Calculated properties

crystal & space group & case & functional & remark & m$_e$* [m_0] \\
\hline
La$_2$NCl$_2$F & Ibam & - & r2SCAN & - & 0.73 \\
CH$_4$N$_2$O & P2$_1$2$_1$2 & at 1 GPa & rVV10 & doubtful & 2.01 \\
CsKSn$_2$Sb$_2$ & P3m1 & - & r2SCAN+rVV10 & - & 0.14 \\
SrCa$_3$Se$_4$ & P4/mmm & - & r2SCAN+rVV10 & - & 0.40 \\
RbSrBO$_3$ & P6$_3$/mmc & - & r2SCAN & - & 0.50 \\
Li$_5$NpSe$_5$ & C2/m & - & r2SCAN & - & 1.80 \\
InGa$_2$AlS$_6$ & C2/c & - & r2SCAN & - & 0.24 \\
C$_8$H$_{20}$S$_2$Si$_2$ & P$\bar{1}$ & - & r2SCAN+rVV10 & - & 4.10 \\
Sr$_4$GaTaO$_8$ & Cmmm & - & r2SCAN & - & 1.20 \\
BaBe2CdH8 & P-3m1 & - & r2SCAN & - & 0.87 \\
VB$_4$O$_7$ & Cmcm & - & r2SCAN+U & - & 12.00 \\
Mg$_2$Sc$_2$N$_2$SO & I4/mmm & - & r2SCAN+D3(BJ)-ATM & - & 0.32 \\